{"compound": "Au8Cu6InGa", "space_group": "Cmmm", "method": "SevenNet-l3i5 (machine-learned potential)", "remark": "doubtful: it relaxed to a cell whose proportions differ from the given one's by over 8%", "unit cell volume [Å³]": 508.0, "number of atoms in the cell": 32}
{"compound": "Ti₈ZnSb₂", "space_group": "#12", "method": "DFT (r2SCAN)", "unit cell volume (22 atoms) [Å³]": 394.0}
{"compound": "Zn₆Sn₅Sb₁₂", "space_group": "#217", "method": "DFT (r2SCAN)", "volume of the conventional unit cell (46 atoms) [Å³]": 1609}
{"compound": "V₂P₃", "space_group": "#12", "method": "DFT (r2SCAN)", "cell volume V [Å³]": 264.8, "number of formula units Z": 4}